Simulation summary

- MnNb₂O₆ [Pbcn]: DFT (r2SCAN) bulk modulus 147 GPa
- Ca₃CoRhO₆ [P1̄]: r2SCAN+U bulk modulus 127 GPa
- TaNbPd₄ [Pmmm]: DFT (r2SCAN) bulk modulus 217 GPa
- Nb₄Al [Fmmm]: DFT (r2SCAN) bulk modulus 165 GPa
- Hf₄SiC₂As [P6̄m2]: PET-OMat-S (machine-learned potential) bulk modulus 167 GPa
- PaCl₅ [C2/c]: r2SCAN+rVV10 bulk modulus 13 GPa
- Pd2Sn [Pnma]: DFT (r2SCAN) bulk modulus 144 GPa
- ScHf2Ni9 [R-3m]: DFT (PBEsol) bulk modulus 189 GPa
- Ba2Pd6AgSi [C2/m]: DFT (r2SCAN) bulk modulus 74 GPa
- Ca₄PtZn₃ [Pmm2]: DFT (r2SCAN) bulk modulus 40 GPa
- CaLaPtAu [Amm2]: DFT (r2SCAN) bulk modulus 71 GPa
- apatite-type Sr₁₀(PO₄)₆S: DFT (r2SCAN) bulk modulus 78 GPa